Formula, Symmetry, System, Theory, Remark, Result
ZnNi3O2(SeO3)2, No. 166, temperature: 300, r2SCAN+U, without scattering by spins, lattice thermal conductivity in its best direction at 300 K by the Boltzmann equation in r2SCAN+U 8.27 W/(m K); mean lattice thermal conductivity with one isotope of each element at 300 K by the Boltzmann equation in r2SCAN+U 7.55 W/(m K); lattice thermal conductivity along a at 300 K by the Boltzmann equation in r2SCAN+U 8.27 W/(m K); lattice thermal conductivity along b at 300 K by the Boltzmann equation in r2SCAN+U 8.27 W/(m K); lattice thermal conductivity along c at 300 K by the Boltzmann equation in r2SCAN+U 5.69 W/(m K)
CuBe2AlO4, No. 164, temperature: 300, r2SCAN+U, -, lattice thermal conductivity in its best direction at 300 K by the Boltzmann equation in r2SCAN+U 101.75 W/(m K); mean lattice thermal conductivity with one isotope of each element at 300 K by the Boltzmann equation in r2SCAN+U 87.23 W/(m K); share of the heat-carrying phonons' scattering that is by four-phonon collisions at 300 K by the Boltzmann equation in r2SCAN+U 6.3 %; free path beyond which half of the heat is carried at 300 K by the Boltzmann equation in r2SCAN+U 52.7 nm; lattice thermal conductivity along a at 300 K by the Boltzmann equation in r2SCAN+U 101.75 W/(m K); lattice thermal conductivity along b at 300 K by the Boltzmann equation in r2SCAN+U 101.75 W/(m K)